Simulation summary

- Bi2TeS2 in R-3m: r2SCAN+rVV10 G-modulus 19.2 GPa, Young's modulus of elasticity 48.5 GPa, transverse contraction ratio 0.26, density ρ 7.00 g/cm3, B 30.5 GPa, Ranganathan–Ostoja-Starzewski anisotropy index 1.6
- AsP3O9 in Cc: r2SCAN G-modulus 25.5 GPa, Young's modulus of elasticity 61.3 GPa, transverse contraction ratio 0.20, density ρ 3.12 g/cm3, B 27.4 GPa, Ranganathan–Ostoja-Starzewski anisotropy index 2.0
- Zr2Cu2In in P42/mnm: r2SCAN G-modulus 64.6 GPa, Young's modulus of elasticity 165 GPa, transverse contraction ratio 0.28, density ρ 7.90 g/cm3, B 123 GPa, Ranganathan–Ostoja-Starzewski anisotropy index 0.17
- NbNi3Se4 in P-43m: r2SCAN G-modulus 19.6 GPa, Young's modulus of elasticity 51.2 GPa, transverse contraction ratio 0.31, density ρ 5.78 g/cm3, B 44.1 GPa, Ranganathan–Ostoja-Starzewski anisotropy index 0.85
- As2SO6 in P21212: r2SCAN+rVV10 G-modulus 13.9 GPa, Young's modulus of elasticity 35.9 GPa, transverse contraction ratio 0.29, density ρ 3.68 g/cm3, B 26.5 GPa, Ranganathan–Ostoja-Starzewski anisotropy index 3.0
- MgIr4Ga3 in P4/mmm: r2SCAN G-modulus 110 GPa, Young's modulus of elasticity 284 GPa, transverse contraction ratio 0.29, density ρ 15 g/cm3, B 227 GPa, Ranganathan–Ostoja-Starzewski anisotropy index 0.01
- CoP2O6 (cobalt metaphosphate) in C2/c: r2SCAN+U G-modulus 51.1 GPa, Young's modulus of elasticity 128 GPa, transverse contraction ratio 0.26, density ρ 3.50 g/cm3, B 86.1 GPa, Ranganathan–Ostoja-Starzewski anisotropy index 0.55
- NH4In(C2O4)2·2H2O in P6222: r2SCAN+rVV10 G-modulus 10.1 GPa, Young's modulus of elasticity 28.1 GPa, transverse contraction ratio 0.40, density ρ 2.17 g/cm3, B 45.4 GPa, Ranganathan–Ostoja-Starzewski anisotropy index 0.18
- V2O2(CN2) in P-3m1: r2SCAN G-modulus 44.4 GPa, Young's modulus of elasticity 123 GPa, transverse contraction ratio 0.39, density ρ 4.07 g/cm3, B 177 GPa, Ranganathan–Ostoja-Starzewski anisotropy index 3.7
- Cd15Be8PdO24 in P1: r2SCAN G-modulus 43 GPa, Young's modulus of elasticity 116 GPa
- Hf5Si4 in P41212: r2SCAN G-modulus 95 GPa, Young's modulus of elasticity 237 GPa
- Mo2BC in Cmcm: r2SCAN G-modulus 196 GPa, Young's modulus of elasticity 491 GPa [observed: Young's modulus 460 GPa (orthorhombic)]
- CsGaTe2 in I-42d: r2SCAN G-modulus 10 GPa, Young's modulus of elasticity 25 GPa
- Co2VIn in P4/mmm: r2SCAN G-modulus 87.8 GPa, Young's modulus of elasticity 223 GPa, transverse contraction ratio 0.27, density ρ 8.66 g/cm3, B 159 GPa, Ranganathan–Ostoja-Starzewski anisotropy index 0.22
- HgS2O7 in P-1: r2SCAN G-modulus 8 GPa, Young's modulus of elasticity 20 GPa
- Sr2AgAu4Ga3 in P-4m2: r2SCAN G-modulus 15.6 GPa, Young's modulus of elasticity 43.8 GPa, transverse contraction ratio 0.40, density ρ 9.74 g/cm3, B 74.3 GPa, Ranganathan–Ostoja-Starzewski anisotropy index 1.1